{"formula": "β-Sn", "sg": "I41/amd", "xc": "r²SCAN", "unit cell volume [Å³]": 110.3, "number of atoms in the cell": 4}
{"formula": "TiCuNiGa", "sg": "F-43m", "xc": "LAK", "cell volume V [Å³]": 213.6, "number of formula units Z": 4}
{"formula": "Sc2MnSi2", "sg": "C2/m", "xc": "r²SCAN", "cell volume V [Å³]": 343.4, "number of formula units Z": 4}
{"formula": "Sc5SbTe4", "sg": "Immm", "xc": "GGA-PBEsol", "cell volume V [Å³]": 488.8, "number of atoms in the cell": 20}
{"formula": "NaBeBr3", "sg": "C2", "xc": "r²SCAN", "unit-cell volume (20 atoms) [Å³]": 595.8, "volume per atom [Å³]": 29.79}
{"formula": "Ga2Al2As3P", "sg": "Pm", "xc": "GGA-PBEsol", "volume of the unit cell [Å³]": 177.2, "number of formula units Z": 1}
{"formula": "ZrNbC2", "sg": "P4/mmm", "xc": "PET-MAD-S 1.6 (machine-learned potential)", "volume of the conventional unit cell (Z = 1) [Å³]": 48.31}
{"formula": "RbIO3", "sg": "R3m", "xc": "LDA", "unit cell volume (hexagonal axes) [Å³]": 248.1, "number of atoms in the cell": 15}
{"formula": "ScInTe3", "sg": "R3m", "xc": "r2SCAN+rVV10", "unit cell volume (hexagonal axes, Z = 3) [Å³]": 494.9}
{"formula": "Al5N2P3", "sg": "R3m", "xc": "r2SCAN+SOC", "unit cell volume (hexagonal axes) [Å³]": 484.3, "number of formula units Z": 3, "volume per atom [Å³]": 16.14}
{"formula": "MnFeGa2F10", "sg": "C2/m", "xc": "SevenNet-l3i5 (machine-learned potential)", "conventional cell volume (Z = 2) [Å³]": 379.1}
{"formula": "U2SeS", "sg": "R-3m", "xc": "r²SCAN", "unit-cell volume (hexagonal axes) [Å³]": 284.3, "number of formula units Z": 3}
{"formula": "HoHfN2", "sg": "P4/mmm", "xc": "r²SCAN", "unit cell volume [Å³]": 50.92, "number of formula units Z": 1, "volume per atom [Å³]": 12.73}
{"formula": "rock-salt YBi", "sg": "Fm-3m", "xc": "r²SCAN", "cell volume V [Å³]": 252.8, "number of atoms in the cell": 8}
{"formula": "C7H8N2O3", "sg": "Pnma", "xc": "r2SCAN+rVV10", "volume of the conventional unit cell [Å³]": 696.0, "number of formula units Z": 4}
{"formula": "Sr2Mn2ZnBi3", "sg": "I4mm", "xc": "GGA-PBEsol", "unit cell volume (16 atoms) [Å³]": 438.8}
{"formula": "K2S", "sg": "Fm-3m", "xc": "LDA", "volume of the unit cell (12 atoms) [Å³]": 371.3}
{"formula": "LiAlGe", "sg": "F-43m", "xc": "r²SCAN", "conventional cell volume [Å³]": 212.1, "number of formula units Z": 4}
{"formula": "BaAg2Ga2", "sg": "I4/mmm", "xc": "r2SCAN+SOC", "conventional cell volume [Å³]": 234.2, "number of formula units Z": 2}
{"formula": "δ-MoC", "xc": "GGA-PBEsol", "cell volume V (8 atoms) [Å³]": 81.85}
{"formula": "LiScSn2O6", "sg": "R3", "xc": "rigid-ion Morse (force field)", "unit cell volume (hexagonal axes) [Å³]": 345.6, "number of atoms in the cell": 30}
{"formula": "Li3RhIn2", "sg": "Cmmm", "xc": "r²SCAN", "unit cell volume (Z = 2) [Å³]": 205.6, "volume per atom [Å³]": 17.13}
{"formula": "Ca2SnO4", "sg": "Pbam", "xc": "GGA-PBEsol", "unit-cell volume (14 atoms) [Å³]": 181.6}
{"formula": "GaIn4As3Bi2", "sg": "R3m", "xc": "HSE", "cell volume (hexagonal axes, 30 atoms) [Å³]": 930.8, "volume per atom [Å³]": 31.03}